Simulation summary

r2SCAN gives orthorhombic Y4Zn5Si6 (Cmc21) an ωp of 1.29 eV, a r.m.s. Fermi speed of 3.75 ×10⁵ m/s, a bulk resistivity × electron mean free path of 122 ×10⁻¹⁶ Ω m², a smallest principal plasma frequency of 0.90 eV, a highest plasma frequency ωp in any direction of 1.53 eV and an electrical resistivity times electron mean free path (ρ·λ) for transport along the best axis of 90.3 ×10⁻¹⁶ Ω m².

r2SCAN predicts that La2Mg4CuAg (Amm2) has an ωp of 3.33 eV, a r.m.s. Fermi speed of 4.28 ×10⁵ m/s, a bulk resistivity × electron mean free path of 20.0 ×10⁻¹⁶ Ω m², a smallest principal plasma frequency of 3.06 eV, a highest plasma frequency ωp in any direction of 3.77 eV and an electrical resistivity times electron mean free path (ρ·λ) for transport along the best axis of 16.2 ×10⁻¹⁶ Ω m².

r2SCAN predicts that orthorhombic TiCu6Be6 (Immm) has an ωp of 3.92 eV, a r.m.s. Fermi speed of 3.52 ×10⁵ m/s, a bulk resistivity × electron mean free path of 12.9 ×10⁻¹⁶ Ω m², a smallest principal plasma frequency of 3.78 eV, a highest plasma frequency ωp in any direction of 4.07 eV and an electrical resistivity times electron mean free path (ρ·λ) for transport along the best axis of 12.7 ×10⁻¹⁶ Ω m².

r2SCAN predicts that monoclinic Pt6Cu5In (P2/m) has an ωp of 6.06 eV, a r.m.s. Fermi speed of 6.96 ×10⁵ m/s, a bulk resistivity × electron mean free path of 9.80 ×10⁻¹⁶ Ω m², a smallest principal plasma frequency of 5.85 eV, a highest plasma frequency ωp in any direction of 6.30 eV and an electrical resistivity times electron mean free path (ρ·λ) for transport along the best axis of 9.11 ×10⁻¹⁶ Ω m².

r2SCAN gives rhombohedral ScMg2Au4Al (R-3m) an ωp of 5.83 eV, a r.m.s. Fermi speed of 7.75 ×10⁵ m/s, a bulk resistivity × electron mean free path of 12.0 ×10⁻¹⁶ Ω m², a smallest principal plasma frequency of 5.58 eV, a highest plasma frequency ωp in any direction of 6.30 eV and an electrical resistivity times electron mean free path (ρ·λ) for transport along the best axis of 11.0 ×10⁻¹⁶ Ω m².

r2SCAN gives Ni7AlSb2P2 (I4/mmm) an ωp of 4.28 eV, a r.m.s. Fermi speed of 6.25 ×10⁵ m/s, a bulk resistivity × electron mean free path of 17.7 ×10⁻¹⁶ Ω m², a smallest principal plasma frequency of 2.26 eV, a highest plasma frequency ωp in any direction of 5.00 eV and an electrical resistivity times electron mean free path (ρ·λ) for transport along the best axis of 13.3 ×10⁻¹⁶ Ω m².

r2SCAN predicts that hexagonal Zr6VTe2 (P-62m) has an ωp of 2.04 eV, a r.m.s. Fermi speed of 2.88 ×10⁵ m/s, a bulk resistivity × electron mean free path of 35.6 ×10⁻¹⁶ Ω m², a smallest principal plasma frequency of 1.43 eV, a highest plasma frequency ωp in any direction of 2.89 eV and an electrical resistivity times electron mean free path (ρ·λ) for transport along the best axis of 18.2 ×10⁻¹⁶ Ω m².

r2SCAN gives orthorhombic Sr3IrZn2 (Pnma) an ωp of 1.91 eV, a r.m.s. Fermi speed of 2.59 ×10⁵ m/s, a bulk resistivity × electron mean free path of 37.9 ×10⁻¹⁶ Ω m², a smallest principal plasma frequency of 1.56 eV, a highest plasma frequency ωp in any direction of 2.46 eV and an electrical resistivity times electron mean free path (ρ·λ) for transport along the best axis of 24.8 ×10⁻¹⁶ Ω m².

r2SCAN gives cubic FeCoNiGa (F-43m) an ωp of 6.77 eV, a r.m.s. Fermi speed of 6.81 ×10⁵ m/s, a bulk resistivity × electron mean free path of 9.87 ×10⁻¹⁶ Ω m² and a transport spin polarization of 89 %.

r2SCAN+rVV10 gives monoclinic La8Sb3As3 (C2) an ωp of 1.74 eV, a r.m.s. Fermi speed of 1.91 ×10⁵ m/s, a bulk resistivity × electron mean free path of 33.2 ×10⁻¹⁶ Ω m², a smallest principal plasma frequency of 1.51 eV, a highest plasma frequency ωp in any direction of 1.92 eV and an electrical resistivity times electron mean free path (ρ·λ) for transport along the best axis of 28.3 ×10⁻¹⁶ Ω m².

r2SCAN predicts that Hf2Ni12P7 (P-6) has an ωp of 1.60 eV, a r.m.s. Fermi speed of 1.87 ×10⁵ m/s, a bulk resistivity × electron mean free path of 39.2 ×10⁻¹⁶ Ω m², a smallest principal plasma frequency of 1.27 eV, a highest plasma frequency ωp in any direction of 2.12 eV and an electrical resistivity times electron mean free path (ρ·λ) for transport along the best axis of 22.9 ×10⁻¹⁶ Ω m².

r2SCAN predicts that In3Ga8Al3 (Immm) has an ωp of 6.74 eV, a r.m.s. Fermi speed of 10.1 ×10⁵ m/s, a bulk resistivity × electron mean free path of 11.7 ×10⁻¹⁶ Ω m², a smallest principal plasma frequency of 6.09 eV, a highest plasma frequency ωp in any direction of 7.59 eV and an electrical resistivity times electron mean free path (ρ·λ) for transport along the best axis of 9.59 ×10⁻¹⁶ Ω m².

r2SCAN gives orthorhombic Y2Fe2RhIr2B4 (Fmmm) an ωp of 2.12 eV, a r.m.s. Fermi speed of 2.52 ×10⁵ m/s, a bulk resistivity × electron mean free path of 30.9 ×10⁻¹⁶ Ω m², a smallest principal plasma frequency of 2.05 eV, a highest plasma frequency ωp in any direction of 2.21 eV and an electrical resistivity times electron mean free path (ρ·λ) for transport along the best axis of 26.3 ×10⁻¹⁶ Ω m².

r2SCAN gives hexagonal Fe3SnGe2 (P6/mmm) an ωp of 2.26 eV, a r.m.s. Fermi speed of 2.91 ×10⁵ m/s, a bulk resistivity × electron mean free path of 32.7 ×10⁻¹⁶ Ω m², a smallest principal plasma frequency of 1.76 eV, a highest plasma frequency ωp in any direction of 2.47 eV and an electrical resistivity times electron mean free path (ρ·λ) for transport along the best axis of 29.3 ×10⁻¹⁶ Ω m².

r2SCAN predicts that cubic LaNi4Au (F-43m) has an ωp of 2.96 eV, a r.m.s. Fermi speed of 2.47 ×10⁵ m/s, a bulk resistivity × electron mean free path of 17.4 ×10⁻¹⁶ Ω m² and a transport spin polarization of -14 %.

r2SCAN gives trigonal BaCaCu2P2 (P-3m1) an ωp of 1.45 eV, a r.m.s. Fermi speed of 3.11 ×10⁵ m/s, a bulk resistivity × electron mean free path of 84.6 ×10⁻¹⁶ Ω m², a smallest principal plasma frequency of 0.65 eV, a highest plasma frequency ωp in any direction of 1.71 eV and an electrical resistivity times electron mean free path (ρ·λ) for transport along the best axis of 62.3 ×10⁻¹⁶ Ω m².